Within DFT (r2SCAN), KAu3Sn2 in C2/m, no. 12 is found to have a volume of 26.8 Å³/atom.

Within r²SCAN+rVV10, Pd3H2 in P-3m1, no. 164 is found to have an E_form of -0.08 eV/atom.